Calculated properties

crystal; symmetry; method; molar heat capacity at constant volume at 50 K [J/(mol K)]; molar heat capacity at constant volume at 100 K [J/(mol K)]; molar heat capacity at constant volume at 200 K [J/(mol K)]; molar heat capacity at constant volume at 298 K [J/(mol K)]; molar heat capacity at constant volume at 600 K [J/(mol K)]; molar heat capacity at constant volume at 1000 K [J/(mol K)]
BiCaF₆; R3̄, no. 148; r2SCAN; 59.2; 108.8; 157.6; 177.6; 193.6; 197.6